Simulation summary

Calculations on Cu3 S2 Te2 V1 (space group Cmm2, No. 35) with r²SCAN + SOC (remark: The undoped crystal's own electrons and holes change the coefficient by 10 μV/K or more up to 10¹⁸ per cm³ at 600 K and up to 10¹⁹ at 900 K, and the second set's often at heavier doping and lower temperature too. Those values hang on the gap, and on giving electrons and holes the same relaxation time. r2SCAN usually makes a gap too narrow) yield a undoped Seebeck coefficient (a, 600 K) of 383 μV/K, a undoped Seebeck coefficient (a, 900 K) of 288 μV/K, a undoped Seebeck coefficient (b, 600 K) of 397 μV/K, a undoped Seebeck coefficient (b, 900 K) of 337 μV/K, a undoped Seebeck coefficient (c, 600 K) of 361 μV/K and a undoped Seebeck coefficient (c, 900 K) of 267 μV/K.

With r²SCAN + SOC, we obtain for Sb4 Se3 Te3 (space group Cm, No. 8) (remark: The undoped crystal's own electrons and holes change the coefficient by 10 μV/K or more up to 10¹⁸ per cm³ at 300 K, up to 10¹⁹ at 600 K and up to 10²⁰ at 900 K, and the second set's often at heavier doping and lower temperature too. Those values hang on the gap, and on giving electrons and holes the same relaxation time. r2SCAN usually makes a gap too narrow. HSE06 gives these bands a gap of 0.06 eV) a undoped Seebeck coefficient (best conducting, 300 K) of -14 μV/K, a undoped Seebeck coefficient (best conducting, 600 K) of 8 μV/K, a undoped Seebeck coefficient (best conducting, 900 K) of 9 μV/K, a undoped Seebeck coefficient (second, 300 K) of -28 μV/K, a undoped Seebeck coefficient (second, 600 K) of -3 μV/K and a undoped Seebeck coefficient (second, 900 K) of 3 μV/K.

With r²SCAN + SOC, we obtain for Cu1 Ge1 Se7 Y3 (space group P6_3, No. 173) a undoped Seebeck coefficient (a, 900 K) of -138 μV/K and a undoped Seebeck coefficient (c, 900 K) of -817 μV/K.

With r²SCAN + SOC, we obtain for Ge1 In1 Te3 (space group P-31m, No. 162) (remark: The undoped crystal's own electrons and holes change the coefficient by 10 μV/K or more up to 10¹⁸ per cm³ at 600 K and up to 10¹⁹ at 900 K, and the second set's often at heavier doping and lower temperature too. Those values, of which some even have their sign reversed, hang on the gap, and on giving electrons and holes the same relaxation time. r2SCAN usually makes a gap too narrow. HSE06 gives these bands a gap of 0.78 eV) a undoped Seebeck coefficient (a, 300 K) of 423 μV/K, a undoped Seebeck coefficient (a, 600 K) of 89 μV/K, a undoped Seebeck coefficient (a, 900 K) of -51 μV/K, a undoped Seebeck coefficient (c, 300 K) of -745 μV/K, a undoped Seebeck coefficient (c, 600 K) of -355 μV/K and a undoped Seebeck coefficient (c, 900 K) of -228 μV/K.

With HSE06 + SOC, we obtain for Ba1 Ge1 Sr1 (space group Pnma, No. 62) a undoped Seebeck coefficient (a, 300 K) of -253 μV/K, a undoped Seebeck coefficient (a, 600 K) of -116 μV/K, a undoped Seebeck coefficient (a, 900 K) of -90 μV/K, a undoped Seebeck coefficient (b, 600 K) of -25 μV/K and a undoped Seebeck coefficient (b, 900 K) of -58 μV/K.

With HSE06 + SOC, we obtain for AgHg2BS4 (space group Pmn21) a undoped Seebeck coefficient (900 K) of -725 μV/K.

With r²SCAN + SOC, we obtain for As4 Ni2 Pd2 Ti2 Zr1 (space group Pm, No. 6) (remark: The undoped crystal's own electrons and holes change the coefficient by 10 μV/K or more up to 10²⁰ per cm³ at 300 K, up to 10²¹ at 600 K and up to 10²¹ at 900 K, and the second set's often at heavier doping and lower temperature too. Those values, of which some even have their sign reversed, hang on the overlap, and on giving electrons and holes the same relaxation time. r2SCAN can close a real gap. HSE06 gives these bands no gap) a undoped Seebeck coefficient (300 K) of -8 μV/K, a undoped Seebeck coefficient (600 K) of 1 μV/K and a undoped Seebeck coefficient (900 K) of 3 μV/K.

Calculations on Ag1 Sn1 Y1 (space group P6_3mc, No. 186) with r²SCAN + SOC (remark: The undoped crystal's own electrons and holes change the coefficient by 10 μV/K or more up to 10²⁰ per cm³ at 300 K, up to 10²⁰ at 600 K and up to 10²¹ at 900 K, and the second set's often at heavier doping and lower temperature too. Those values, of which some even have their sign reversed, hang on the overlap, and on giving electrons and holes the same relaxation time. r2SCAN can close a real gap. HSE06 gives these bands no gap) yield a undoped Seebeck coefficient (a, 300 K) of -14 μV/K, a undoped Seebeck coefficient (a, 600 K) of -25 μV/K, a undoped Seebeck coefficient (a, 900 K) of -28 μV/K, a undoped Seebeck coefficient (c, 300 K) of -19 μV/K, a undoped Seebeck coefficient (c, 600 K) of -33 μV/K and a undoped Seebeck coefficient (c, 900 K) of -36 μV/K.

With r²SCAN + SOC, we obtain for Ag1 Ge1 P3 Si1 (space group Cm, No. 8) (remark: The undoped crystal's own electrons and holes change the coefficient by 10 μV/K or more up to 10²⁰ per cm³ at 300 K, up to 10²⁰ at 600 K and up to 10²⁰ at 900 K, and the second set's often at heavier doping and lower temperature too. Those values, of which some even have their sign reversed, hang on the overlap, and on giving electrons and holes the same relaxation time. r2SCAN can close a real gap. HSE06 gives these bands a gap of 0.31 eV) a undoped Seebeck coefficient (best conducting, 300 K) of -28 μV/K, a undoped Seebeck coefficient (best conducting, 600 K) of -53 μV/K, a undoped Seebeck coefficient (best conducting, 900 K) of -61 μV/K, a undoped Seebeck coefficient (second, 300 K) of -77 μV/K, a undoped Seebeck coefficient (second, 600 K) of -82 μV/K and a undoped Seebeck coefficient (second, 900 K) of -84 μV/K.

With r²SCAN + SOC, we obtain for C2 Ni1 Sr1 (space group Amm2, No. 38) (remark: The undoped crystal's own electrons and holes change the coefficient by 10 μV/K or more up to 10¹⁹ per cm³ at 300 K, up to 10²⁰ at 600 K and up to 10²¹ at 900 K, and the second set's often at heavier doping and lower temperature too. Those values, of which some even have their sign reversed, hang on the gap, and on giving electrons and holes the same relaxation time. r2SCAN usually makes a gap too narrow. HSE06 gives these bands a gap of 0.51 eV) a undoped Seebeck coefficient (c, 300 K) of 219 μV/K, a undoped Seebeck coefficient (c, 600 K) of 206 μV/K and a undoped Seebeck coefficient (c, 900 K) of 208 μV/K.

Calculations on germanium(II) sulfide (GeS) (space group P2_1/m, No. 11) with HSE06 + SOC yield a undoped Seebeck coefficient (300 K) of -13 μV/K, a undoped Seebeck coefficient (600 K) of -14 μV/K and a undoped Seebeck coefficient (900 K) of -17 μV/K.

Calculations on B2 Rh2 Sr1 (space group Fddd, No. 70) with r²SCAN + SOC (remark: The undoped crystal's own electrons and holes change the coefficient by 10 μV/K or more up to 10²¹ per cm³ at 300 K, up to 10²¹ at 600 K and up to 10²¹ at 900 K, and the second set's often at heavier doping and lower temperature too. Those values hang on the overlap, and on giving electrons and holes the same relaxation time. r2SCAN can close a real gap. HSE06 gives these bands no gap) yield a undoped Seebeck coefficient (c, 300 K) of 45 μV/K, a undoped Seebeck coefficient (c, 600 K) of 73 μV/K and a undoped Seebeck coefficient (c, 900 K) of 77 μV/K.

With r²SCAN + SOC, we obtain for silver(I) sulfide (Ag2S) (space group Cmcm, No. 63) a undoped Seebeck coefficient (a, 900 K) of -590 μV/K, a undoped Seebeck coefficient (b, 900 K) of 195 μV/K and a undoped Seebeck coefficient (c, 900 K) of -645 μV/K.

Calculations on Ba3 Si4 (space group P4_2/mnm, No. 136) with HSE06 + SOC yield a undoped Seebeck coefficient (a, 300 K) of -148 μV/K, a undoped Seebeck coefficient (a, 600 K) of -163 μV/K, a undoped Seebeck coefficient (a, 900 K) of -189 μV/K, a undoped Seebeck coefficient (c, 600 K) of -207 μV/K and a undoped Seebeck coefficient (c, 900 K) of -150 μV/K.

With r²SCAN + SOC, we obtain for Cu2 Ga1 In1 Se4 (space group I-4, No. 82) (remark: The undoped crystal's own electrons and holes change the coefficient by 10 μV/K or more up to 10¹⁹ per cm³ at 600 K and up to 10²⁰ at 900 K, and the second set's often at heavier doping and lower temperature too. Those values, of which some even have their sign reversed, hang on the gap, and on giving electrons and holes the same relaxation time. r2SCAN usually makes a gap too narrow. HSE06 gives these bands a gap of 1.03 eV) a undoped Seebeck coefficient (a, 300 K) of -388 μV/K, a undoped Seebeck coefficient (a, 600 K) of -186 μV/K, a undoped Seebeck coefficient (a, 900 K) of -127 μV/K, a undoped Seebeck coefficient (c, 300 K) of -370 μV/K, a undoped Seebeck coefficient (c, 600 K) of -174 μV/K and a undoped Seebeck coefficient (c, 900 K) of -114 μV/K.

With r²SCAN + SOC, we obtain for rock-salt yttrium monoantimonide (remark: The undoped crystal's own electrons and holes change the coefficient by 10 μV/K or more up to 10²¹ per cm³ at 300 K, up to 10²¹ at 600 K and up to 10²¹ at 900 K, and the second set's often at heavier doping and lower temperature too. Those values, of which some even have their sign reversed, hang on the overlap, and on giving electrons and holes the same relaxation time. r2SCAN can close a real gap. HSE06 gives these bands no gap) a undoped Seebeck coefficient (300 K) of -8 μV/K, a undoped Seebeck coefficient (600 K) of -16 μV/K and a undoped Seebeck coefficient (900 K) of -21 μV/K.